DFT results

- SnSi15F64 (P-43m, cubic): rev-vdW-DF2 cell volume V 1287 Å³, number of formula units Z 1, volume per atom 16.09 Å³
- CaC2-type lutetium dicarbide: DFT-r2SCAN cell volume V 77.70 Å³, number of atoms in the cell 6
- Cs2Sb (Pnma, orthorhombic): PET-MAD-S 1.6+D3(BJ) (machine-learned potential) cell volume V (Z = 8) 1133 Å³
- Ga6La (Pm-3m, cubic): DFT-PBEsol cell volume V (Z = 1) 196.4 Å³